formula	symmetry	case	functional	remark	result	experimental value
lithium zinc nitride	No. 216	[111] axis strained uniaxially by -1%	DFT (PBEsol)	-	wavenumber of the lowest-lying optical phonon at the Brillouin zone centre (negative if imaginary) 338.5 cm⁻¹; mean phonon thermal conductivity κ_ph at a temperature of 300 K 15.48 W/m·K; lattice thermal conductivity κ_⊥ (normal to c) at room temperature 15.17 W/m·K; lattice thermal conductivity parallel to c (300 K) 16.10 W/m·K; average lattice thermal conductivity of the isotopically pure crystal at room temperature 18.32 W/m·K	-
SnCd₂Te₃	No. 31	-	r2SCAN meta-GGA	-	direction-averaged hole mass m_h (harmonic mean) 0.478 m_0	-
Suzuki-type Na₆MgCl₈	-	-	Boltzmann equation in r2SCAN	-	wave-like tunneling fraction of the lattice thermal conductivity at room temperature from the Boltzmann transport equation with r2SCAN 25.64 %; ratio of maximum to minimum directional lattice thermal conductivity at room temperature from the Boltzmann transport equation with the r2SCAN functional 1.00; smallest eigenvalue of the κ_L tensor at room temperature (r2SCAN-BTE) 1.62 W/m·K; mean relative phonon linewidth at room temperature (BTE, r2SCAN) 4.03 %; lattice thermal conductivity (κ_xx + κ_yy + κ_zz)/3 at room temperature in r2SCAN 1.6 W/m·K	-
TiCrP	No. 189	-	r2SCAN meta-GGA	-	ρ × λ (worst axis) 40.4 ×10⁻¹⁶ Ω m²; current spin polarization -42 %	-
Ba₁₁InSb₉	No. 45	-	r2SCAN + spin-orbit coupling	-	spin splitting of the valence band 0.00 meV; linear-in-k valence-band spin-splitting parameter 0.14 eV Å; spin splitting of the conduction band 14 meV; spin-splitting coefficient α for conduction electrons 0.09 eV Å	-
YRhCuSi₂	No. 119	-	r2SCAN meta-GGA	-	electric field gradient V_zz at Y -0.17 ×10²¹ V/m²; EFG asymmetry parameter η at the Y site 0.00; electric field gradient V_zz at Rh -3.22 ×10²¹ V/m²; EFG asymmetry parameter η at the Rh site 0.00; electric field gradient V_zz at Cu 1.80 ×10²¹ V/m²; EFG asymmetry parameter η at the Cu site 0.00	-
C₁₆H₁₉BrO₃	No. 2	-	r2SCAN+rVV10	-	atomic volume 9 A^3/atom	-
PbSn₂As₂	No. 166	-	r2SCAN+rVV10	-	unscreened intraband plasma energy 4.49 eV; smallest principal Drude plasma energy ħω_p 4.15 eV; lowest plasmon excitation energy 15.19 eV; plasmonic figure of merit −ε′/ε″ at 633 nm 0.27; solar-weighted absorptance of an optically thick sample 30 %; visible light transmission (VLT) through a 10 nm film 8 %	-
In₀.₃₁₂₅Al₀.₁₈₇₅Ga₀.₅As₀.₃₁₂₅P₀.₆₈₇₅/AlAsP (P content 6.25%) heterojunction, pseudomorphic on In₀.₁₂₅Ga₀.₈₇₅As(001)	-	-	HSE06 + spin-orbit coupling	-	band offset CBM(second layer) − CBM(first layer) -0.152 eV; band offset VBM(first layer) − VBM(second layer) 0.188 eV; computed energy gap of the first layer 1.87 eV; computed energy gap of the second layer 1.90 eV	-
BaMnO₂	No. 33	-	r2SCAN meta-GGA	-	atomic volume 18 A^3/atom	-
BaCuAs	P-6m2	holes	HSE06 + spin-orbit coupling	-	thermoelectric power at room temperature and a carrier density of 1e+18 cm⁻³ 342 μV/K; thermoelectric power at room temperature and a carrier density of 1e+19 cm⁻³ 170 μV/K; thermoelectric power at room temperature and a carrier density of 1e+20 cm⁻³ 73 μV/K	-
Ba₃Sn₂N₂	No. 11	-	r2SCAN+rVV10	-	average interband dielectric loss factor ε″ over the 800–2500 nm band 2.1	-
Sn₃PS₄F₃	No. 146	-	r2SCAN meta-GGA	-	energy above the hull (EAH) 49 meV/atom; atomization energy per atom 3.71 eV/atom; theoretical density 3.33 g/cm^3; DFT+SOC formation energy -1.187 eV/atom	-
melt-quenched amorphous C₀.₅₈H₀.₄₂ (mass density 2.461 g cm⁻³)	-	-	r2SCAN+rVV10	a learned potential made the glass; the glass is under strong stress	isochoric specific heat capacity from harmonic phonons at 500 K 1.55 J/(g K); isochoric specific heat capacity from harmonic phonons at 600 K 1.83 J/(g K)	-
Y3Ag3SnS8	R-3m	-	r2SCAN meta-GGA	-	bulk/shear modulus ratio 3.25; longitudinal sound velocity 4.27 km/s; sound velocity v_T (shear mode) 1.99 km/s; mean sound velocity v_m 2.24 km/s; characteristic Debye temperature Θ 236 K; minimal lattice thermal conductivity (k_min) 0.57 W/m·K	-
K₂SrNb₆Cl₁₈	No. 148	absolute temperature 300 K	r2SCAN meta-GGA	-	median mean free path of heat carriers 23 nm; median group velocity of heat-carrying phonons 1.9 km/s; median lifetime of heat-carrying phonons 11 ps	-
Ni3Sn4 on diamond(001)	-	-	r2SCAN meta-GGA	-	energy per unit interface area 3.98 J/m²	-
GdNi₂P₂	No. 139	-	r2SCAN meta-GGA	-	shear modulus G 91 GPa; E 228 GPa	-
full-Heusler Co₂VGa	-	-	r2SCAN meta-GGA	-	Co atomic magnetic moment μ(Co) 1.12 μ_B	-
Ta₂C (01-11) [P-3m1]/W (100) [Im-3m], fit 4	-	-	r2SCAN+rVV10	-	interfacial work of separation 5.50 J/m²; d_min (film–substrate) 2.14 angstrom; junction contact potential 0.337 eV	-
CdSn2Se2Te	P3m1	-	r2SCAN meta-GGA	-	atomic volume 28 A^3/atom	-
C₄H₆Se	No. 15	-	HSE06+D3(BJ)	-	atomic volume 11 A^3/atom	-
monolayer antimonene on Td-WTe2	-	-	r2SCAN+rVV10 with HSE06 band edges	this method failed a lab check: a barrier's change between two contacts, against spectra	Schottky barrier height for electrons 1.32 eV; Schottky barrier height for holes 0.152 eV	-
calcium scandate	No. 62	-	r2SCAN meta-GGA	-	hole effective mass along the a axis 1.4 m_0; m*_h,∥c 2.3 m_0; hole effective mass along the b axis 4.7 m_0	-
ordered Ba₀.₂₅Sr₀.₇₅TiO₃	No. 107	hole carriers	HSE06 + spin-orbit coupling	-	thermoelectric power at 600 K and a carrier density of 1e+18 cm⁻³ 750 μV/K; thermoelectric power at 600 K and a carrier density of 1e+19 cm⁻³ 552 μV/K; thermoelectric power at 600 K and a carrier density of 1e+20 cm⁻³ 357 μV/K; thermoelectric power at 600 K and a carrier density of 1e+21 cm⁻³ 183 μV/K	-
Th₇Ir₃	No. 186	-	r2SCAN meta-GGA	-	plasma frequency ω_p 1.98 eV; r.m.s. Fermi speed 1.95 ×10⁵ m/s; λ × ρ_0 26.8 ×10⁻¹⁶ Ω m²; smallest principal plasma frequency 1.86 eV; largest intraband plasma frequency 2.04 eV; ρ × λ (best axis) 25.8 ×10⁻¹⁶ Ω m²	-
HfMn₂As₂	No. 139	+1% (110) biaxial strain, out-of-plane dimension fixed	DFT (PBEsol)	-	density of states within about 0.2 eV of the Fermi energy 0.838 states/eV per atom; E(ε) − E(0) 3.676 meV/atom; mean in-plane stress σ_∥ (positive = tensile) 3.882 GPa	-
rhombohedral bismuth triiodide	-	-	BEEF-vdW	-	E_form -0.5 eV/atom	formation enthalpy -150 kJ/mol (298 K)
SrPdPt(011) surface	No. 74	outermost layer Sr, subsurface PdPt₂	r2SCAN meta-GGA	-	E_vac − E_F 2.0 eV	-
Cu₃HfTe₄	No. 215	-	r2SCAN+rVV10	-	tellurium 5p occupation number per atom 4.5; occupied Te 5p band centre relative to E_F -2.54 eV	-
tetragonal dimolybdenum boride	-	neutral Mo vacancy defect (Vac_{Mo}), molybdenum-rich environment	r2SCAN meta-GGA	Another defect let the crystal relax to a form that is 6 meV per atom lower, so the crystal may be unstable, though in a metal so small a gain may come from the sampling of k-points	E_form 2.8 eV	-
Mg₄Zn₂S₃Se₃	No. 156	same cell size and shape as Cd₄Zn₂S₃Se₃	r2SCAN meta-GGA	without LO-TO splitting	highest optical phonon frequency at Γ 358 cm⁻¹	-